First-principles data

Crystal, Space group, Theory, Remark, Result
RuGaH6, "R-3, no. 148", PBEsol+SOC, another spin order may be lower, total magnetic moment 0.98 μB/formula unit
ZrSF2, "C2/m, no. 12", r2SCAN+rVV10, -, total magnetic moment 0.00 μB per formula unit
KNaMnH6, F-43m, PBEsol, another spin order may be lower, net magnetic moment 3.00 μB per formula unit
Mg9N2Te6, I-43m, r2SCAN+rVV10, -, magnetic moment 0.00 μB/formula unit
LaRhGe3, "Pm-3n, no. 223", r2SCAN, -, total spin moment 0.00 μB per formula unit
Ca2MnBr6, R-3, PBEsol+SOC, another spin order may be lower, magnetic moment 5.00 μB per formula unit
V6CN2, "P312, no. 149", r2SCAN+rVV10, -, total magnetic moment 0.00 μB/formula unit
HgOsO4, "Cmmm, no. 65", r2SCAN, -, total spin moment 0.00 μB/formula unit
Fe4AsP, "P4mm, no. 99", PW91, -, total spin moment 0.00 μB/formula unit
Ir2Pd, "Immm, no. 71", r2SCAN, -, total magnetic moment per formula unit 0.00 μB
GdOF, "P4/nmm, no. 129", r2SCAN, -, total magnetic moment 0.00 μB per formula unit
YRhZnSi, "Pmmm, no. 47", r2SCAN, -, total magnetic moment 0.00 μB/formula unit
LaSbS3, "Pnma, no. 62", r2SCAN, -, magnetic moment per formula unit 0.00 μB
VPtSSe3, "P3m1, no. 156", HSE06, another spin order may be lower, magnetic moment 1.07 μB per formula unit
SnVS2Te2, "P-6m2, no. 187", LDA, another spin order may be lower, total magnetic moment per formula unit 0.62 μB
Th3GeO8, "P4/nbm, no. 125", HSE06, -, magnetic moment 0.00 μB/formula unit
BaCuAlAs2, "I-4m2, no. 119", r2SCAN, -, magnetic moment per formula unit 0.00 μB
Cs2BaTa6O3Br15, P-31c, r2SCAN+rVV10, -, total magnetic moment 1.00 μB per formula unit
CrVO3, "P1, no. 1", r2SCAN+rVV10, -, total magnetic moment 0.00 μB per formula unit
CrNiRhPt, Pmmm, r2SCAN, -, total spin moment 1.45 μB/formula unit
CrCu2Pd, "P4/mmm, no. 123", HSE06, another spin order may be lower, net magnetic moment 4.52 μB/formula unit
Ca2LaSc, P4mm, r2SCAN, -, total spin moment 0.15 μB/formula unit
NaFeO6I, P312, r2SCAN, -, total magnetic moment per formula unit 2.00 μB
HoZrSb, "I4/mmm, no. 139", r2SCAN+rVV10, 4f moments left out, total spin moment per formula unit 0.00 μB
BaAu2Ga2, Pnma, r2SCAN, -, magnetic moment per formula unit 0.00 μB
Ta2AlC MAX phase, -, r2SCAN, -, total magnetic moment 0.00 μB per formula unit
Ba2GeSe4, P21/m, r2SCAN, -, total magnetic moment 0.00 μB/formula unit
Fe4AlSi3, "P4/mmm, no. 123", r2SCAN, -, total magnetic moment per formula unit 0.00 μB
Ba2AuBi, "Fm-3m, no. 225", HSE06, -, magnetic moment 0.00 μB per formula unit
GaThTe3, R-3, r2SCAN+rVV10, -, total magnetic moment 0.00 μB/formula unit
LiScGe, P-62m, r2SCAN, -, magnetic moment per formula unit 0.00 μB
Mg2Pt2H, "Cmce, no. 64", PBEsol, -, net moment per formula unit 0.00 μB